r²SCAN gives Hf2InAl (space group P4/mmm) an ε′(633 nm) of 3.8 and an ε$_2$ at 633 nm of 17.

r²SCAN gives Pt2GaCrO8 (space group Cmmm) an ε′(633 nm) of 6.6 and an ε$_2$ at 633 nm of 2.4.

r²SCAN predicts that La$_2$IrPt (space group P$\bar{3}$m1) has an ε′(633 nm) of 3.3 and an ε$_2$ at 633 nm of 7.4.

r²SCAN gives SrPt$_2$GaSi (space group P4/nmm) an ε′(633 nm) of -11 and an ε$_2$ at 633 nm of 17.